Computed values

compound	symmetry	case	functional	remark	result
(11$\bar{2}$0) ZrTiAs$_{2}$ surface	R3m	slab thickness = 5.5 Å	PBEsol+DMFT	-	largest long-lived d-shell local moment in the paramagnetic state 0.170 μB; max. instantaneous d moment 1.615 μB; m*/m$_{band}$ 1.111
a-Si$_{0.72}$La$_{0.28}$O$_{1.86}$	-	-	r2SCAN+rVV10	a learned potential made the glass	high-frequency relative permittivity (ε$_{∞}$) 2.76; static relative permittivity 8.97
TaSn$_{3}$S$_{2}$Se$_{6}$	P3m1	neutral S-on-Se antisite defect (site 5 of 6), 36-atom supercell, referenced to the pure elements	rVV10	-	formation energy -0.35 eV
Na$_{2}$BeB$_{2}$O$_{5}$	C2/c	vanadium on the Na site	r2SCAN with HSE06 band edges	-	number of unpaired electrons (q = +3) 1; number of unpaired electrons (q = +2) 2; number of unpaired electrons (q = +1) 3; number of unpaired electrons (q = -2) 4